TiTaS3Se (space group P3m1), on the lattice of HfTaS3Se | r²SCAN+rVV10 | lowest optical-branch frequency at the BZ center (negative for an imaginary mode): 24.03 cm-1
Cu2Hg2Sc2TeS5 (space group P1) | PET-OMAD-S (machine-learned potential) | lowest optical-branch frequency at the BZ center (negative for an imaginary mode): 25.57 cm-1
W3MoS3Se5 (space group P3m1) | r²SCAN+D3(BJ) | lowest optical-branch frequency at the BZ center (negative for an imaginary mode): 16.65 cm-1
InAl4N3As2 (space group R3m), lattice fixed to that of InGa4N3As2 | r2SCAN meta-GGA | lowest optical-branch frequency at the BZ center (negative for an imaginary mode): 51.75 cm-1
NaBeP (space group P-6m2) | DFT (PBEsol) | lowest optical-branch frequency at the BZ center (negative for an imaginary mode): 148.6 cm-1 | average electronic part of the relative permittivity: 7.121 | polarization-averaged long-wavelength refractive index: 2.668
Sr-Zn-Cd-Bi compound Sr4ZnCdBi4 (space group Cm), under biaxial strain of +3.6% in the (001) plane | r2SCAN meta-GGA | lowest optical-branch frequency at the BZ center (negative for an imaginary mode): 41.12 cm-1
ZrSnSSe3 (space group P3m1), at a pressure of 1 GPa | r²SCAN+D3(BJ) | lowest optical-branch frequency at the BZ center (negative for an imaginary mode): 27.27 cm-1
Ti6PdSb2 (space group P-62m) | PET-OMAD-S (machine-learned potential) | lowest optical-branch frequency at the BZ center (negative for an imaginary mode): 105.8 cm-1
K3TeO3F3 (space group R3) | DFT (PBEsol) | lowest optical-branch frequency at the BZ center (negative for an imaginary mode): 70.04 cm-1 | average electronic part of the relative permittivity: 2.459 | polarization-averaged long-wavelength refractive index: 1.568 | birefringence Δn (n_e − n_o): -0.018
V2MoCr (space group Fm-3m), +0.75% uniaxial strain along [110] | DFT (PBEsol) | lowest optical-branch frequency at the BZ center (negative for an imaginary mode): 241.6 cm-1
gold aluminum telluride (AuAlTe2) (space group I-42d) | HSE06 hybrid DFT | lowest optical-branch frequency at the BZ center (negative for an imaginary mode): 24.11 cm-1
β-molybdenum digermanide | DFT (PBEsol) | lowest optical-branch frequency at the BZ center (negative for an imaginary mode): 192.1 cm-1